We ran DFT (PBEsol) on NaLi2Ba3SbBi2 [Ima2] and found that its unit cell volume (36 atoms) is 1192 Å³.
When PtSeS [P3m1] is calculated with r2SCAN meta-GGA, the cell volume (3 atoms) is 64.74 Å³.
When monoclinic VTe2 [C2/m] is calculated with r²SCAN+rVV10, the volume of the unit cell (Z = 6) is 466.7 Å³ and the volume per atom is 25.93 Å³.
We ran DFT (PBEsol) on SrTiSb2O8 [C2/c] and found that its unit-cell volume is 725.1 Å³ and its number of atoms in the cell is 48.
When Al3In5P8 [C2/m] is calculated with DFT (PBEsol), the cell volume V is 610.4 Å³ and the number of atoms in the cell is 32.
We ran DFT (PBE) on CoTe [P63/mmc] and found that its conventional cell volume is 71.12 Å³ and its number of atoms in the cell is 4.
When Ni3Cd2Sn [P6/mmm] is calculated with r2SCAN meta-GGA, the conventional cell volume is 100.9 Å³, the number of formula units Z is 1 and the volume per atom is 16.81 Å³.
We ran Stillinger-Weber (force field) on Zn5Hg2S6Se [Imm2] and found that its cell volume V (Z = 2) is 605.9 Å³.
When Pb4Sn2Sb2O13 [Imm2] is calculated with r2SCAN meta-GGA, the volume of the conventional unit cell is 596.0 Å³ and the number of formula units Z is 2.
We ran r²SCAN+rVV10 on Rb2CdIn4As [Pmmn] and found that its unit cell volume (16 atoms) is 479.4 Å³.
When SnGeSe3S [P1] is calculated with DFT (PBEsol), the unit cell volume (6 atoms) is 166.7 Å³.
We ran r2SCAN meta-GGA on NaRaSF [P4/nmm] and found that its cell volume is 191.7 Å³, its number of atoms in the cell is 8 and its volume per atom is 23.96 Å³.
When Rb2CdZnP2 [P-6m2] is calculated with BEEF-vdW, the unit cell volume is 179.8 Å³ and the number of atoms in the cell is 6.
When Ca2ZrSnO6 [P4/mmm] is calculated with AM05, the unit cell volume (Z = 1) is 134.6 Å³.
When Sc4Fe [I4/m] is calculated with DFT (PBEsol), the unit cell volume (10 atoms) is 200.9 Å³.
We ran r²SCAN+rVV10 on Rb5Li4CuMg2Zn3TeS9 [Imm2] and found that its unit-cell volume is 1122 Å³ and its number of formula units Z is 2.